First-principles data

C16H14N4OS (P-1); r²SCAN+rVV10; field gradient Vzz (O): -14.2 ×10²¹ V/m²; field gradient's asymmetry (O): 0.10; quadrupole coupling size (O): 8.78 MHz; highest NQR line (O): 2.63 MHz; field gradient Vzz (S): -21.9 ×10²¹ V/m²; field gradient's asymmetry (S): 0.94
Bi<sub>2</sub>Sr<sub>5</sub>Sb<sub>2</sub> (Cmce); r²SCAN+rVV10; field gradient Vzz (Bi): -3.35 ×10²¹ V/m²; field gradient's asymmetry (Bi): 0.55; quadrupole coupling size (Bi): 34.2 MHz; highest NQR line (Bi): 5.55 MHz; field gradient Vzz (Sb): 48.6 ×10²¹ V/m²; field gradient's asymmetry (Sb): 0.04
Zn<sub>4</sub>PdNi<sub>15</sub> (P4/mmm); r2SCAN; field gradient Vzz (Pd): -1.16 ×10²¹ V/m²; field gradient's asymmetry (Pd): 0.00; quadrupole coupling size (Pd): 18.5 MHz; highest NQR line (Pd): 5.54 MHz
Sn<sub>12</sub>InAu<sub>4</sub> (Im-3); r2SCAN; field gradient Vzz (In): 0.00 ×10²¹ V/m²; field gradient Vzz (Sn): 2.26 ×10²¹ V/m²; field gradient's asymmetry (Sn): 0.11
InSrK<sub>2</sub>Cl<sub>5</sub> (Cmc2<sub>1</sub>); r²SCAN+rVV10; field gradient Vzz (Sr): 2.16 ×10²¹ V/m²; field gradient's asymmetry (Sr): 0.33; quadrupole coupling size (Sr): 15.9 MHz; highest NQR line (Sr): 2.62 MHz; field gradient Vzz (In): 5.24 ×10²¹ V/m²; field gradient's asymmetry (In): 0.85
Al<sub>8</sub>RhCo<sub>2</sub> (Immm); r2SCAN; field gradient Vzz (Co): 2.73 ×10²¹ V/m²; field gradient's asymmetry (Co): 0.02; quadrupole coupling size (Co): 27.7 MHz; highest NQR line (Co): 5.93 MHz; field gradient Vzz (Rh): -3.05 ×10²¹ V/m²; field gradient's asymmetry (Rh): 0.09
GaSc<sub>5</sub>Sb<sub>3</sub> (Pnma); r2SCAN; field gradient Vzz (Ga): 7.03 ×10²¹ V/m²; field gradient's asymmetry (Ga): 0.14; quadrupole coupling size (Ga): 29.1 MHz; highest NQR line (Ga): 14.6 MHz
In2NpSbO8 (Cmmm); r2SCAN; field gradient Vzz (In): 4.16 ×10²¹ V/m²; field gradient's asymmetry (In): 0.03; quadrupole coupling size (In): 77.7 MHz; highest NQR line (In): 12.9 MHz; field gradient Vzz (Sb): -8.66 ×10²¹ V/m²; field gradient's asymmetry (Sb): 0.67